Formula & Symmetry & Method & Result \\
\hline
triclinic InCoF$_{6}$ & P$\bar{1}$, #2 & r2SCAN+U shifted to the HSE06 gap & index of refraction at 589 nm along a principal axis tilted 58° from b 1.56; index of refraction at 589 nm along a principal axis tilted 38° from b 1.59; refractive index n for 589 nm light polarised at 24° to the c axis 1.60 \\
Cs2NaSb & P63/mmc & r2SCAN+rVV10 shifted to the HSE06 gap & ordinary-ray index of refraction at a wavelength of 589 nm 3.34; RI at 589 nm (along c) 3.29 \\
rhombohedral UGd$_{6}$O$_{12}$ & - & r2SCAN shifted to the HSE06 gap & ordinary-ray index of refraction at a wavelength of 589 nm 2.07; RI at 589 nm (along c) 2.02 \\
monoclinic Cu$_{2}$Ba$_{2}$O$_{3}$ & C2/m, #12 & r2SCAN shifted to the HSE06 gap & refractive index along c* at a wavelength of 589 nm 2.02; refractive index n along [010] at λ = 589 nm 2.04; real part of the refractive index for E ∥ a at 589 nm 2.06 \\